Simulation summary

r2SCAN meta-GGA predicts that cubic LiMgIrAl in F$\bar{4}$3m has a conventional cell volume (Z = 4) of 230.9 Å³.
PBE0 gives InAlGa2As4 in I-4 a cell volume V of 386.3 Å³, a number of formula units Z of 2 and a volume per atom of 24.14 Å³.
SevenNet-0+D3(BJ) (machine-learned potential) gives cubic HfPdGe in F$\bar{4}$3m a unit cell volume of 223.3 Å³ and a number of atoms in the cell of 12.
r²SCAN+rVV10 predicts that rhombohedral Cs$_{4}$BiSbCl$_{12}$ in R$\bar{3}$m has a cell volume (hexagonal axes, 54 atoms) of 1702 Å³.
PBE0 predicts that cubic OsSe$_{2}$ in Pa$\bar{3}$ has a volume of the unit cell of 209.6 Å³ and a number of formula units Z of 4.
r²SCAN+rVV10 gives CsBaAsSe4 in Pnma a unit cell volume (28 atoms) of 941.4 Å³.
DFT (PBEsol) predicts that triclinic Rh$_{4}$Pt$_{6}$Ni$_{2}$CuAu$_{3}$ in P1 has a cell volume (Z = 1) of 228.7 Å³.
DFT-LDA gives tetragonal TiZn$_{2}$Si in P4/mmm a cell volume of 53.41 Å³ and a number of atoms in the cell of 4.
vdW-DF gives orthorhombic TiIr$_{2}$ in Cmmm a volume of the conventional unit cell (12 atoms) of 182.8 Å³.
r2SCAN meta-GGA predicts that orthorhombic TiSi$_{2}$O$_{6}$ in C222 has a cell volume V (Z = 2) of 280.2 Å³.
DFT (PBEsol) predicts that trigonal InGeO$_{3}$ in P$\bar{3}$1m has a unit-cell volume of 146.4 Å³, a number of atoms in the cell of 10 and a volume per atom of 14.64 Å³.
PET-MAD-S 1.6 (machine-learned potential) gives YScSe in P4/nmm a unit cell volume of 131.5 Å³ and a number of atoms in the cell of 6.
DFT (PBEsol) predicts that rhombohedral NiB$_{4}$ in R$\bar{3}$m has a unit-cell volume (hexagonal axes, 15 atoms) of 108.0 Å³ and a volume per atom of 7.200 Å³.
r²SCAN+D3(BJ) gives triclinic C$_{12}$H$_{12}$Br$_{4}$CuN$_{2}$ in P$\bar{1}$ a unit-cell volume (31 atoms) of 374.5 Å³.
MACE-MPA-0 (machine-learned potential) predicts that rock-salt GeS in Fm-3m has a conventional cell volume of 162.5 Å³ and a number of atoms in the cell of 8.
PET-OMAD-S (machine-learned potential) gives orthorhombic GaAsO$_{4}$ in C222$_{1}$ a unit-cell volume (24 atoms) of 361.2 Å³.
MEAM (force field) predicts that rhombohedral MoPd$_{3}$ in R$\bar{3}$m has a cell volume (hexagonal axes) of 179.0 Å³ and a number of atoms in the cell of 12.
r2SCAN meta-GGA gives triclinic CoGe$_{13}$Si$_{17}$P in P1 a cell volume of 667.5 Å³ and a number of atoms in the cell of 32.
r2SCAN meta-GGA predicts that orthorhombic Na$_{2}$Ge$_{2}$O$_{5}$ in Pbca has a unit-cell volume of 922.3 Å³, a number of formula units Z of 8 and a volume per atom of 12.81 Å³.
r2SCAN meta-GGA predicts that Ba2Pd4Sn3 in Cmce has a unit cell volume (Z = 4) of 840.2 Å³.
PET-OMat-S (machine-learned potential) predicts that Cs2KAlCl6 in Fm-3m has a volume of the conventional unit cell of 1260 Å³ and a number of atoms in the cell of 40.
DFT (PBE) predicts that cubic Ta$_{6}$GaPb in Pm$\bar{3}$ has a unit-cell volume (8 atoms) of 148.0 Å³.
DFT (PBEsol) predicts that A15 Ta$_{3}$Sn has a unit-cell volume of 145.5 Å³, a number of formula units Z of 2 and a volume per atom of 18.19 Å³.
HSE06 hybrid DFT predicts that orthorhombic Li$_{2}$TiTeO$_{6}$ in Pnn2 has a cell volume (Z = 2) of 208.0 Å³.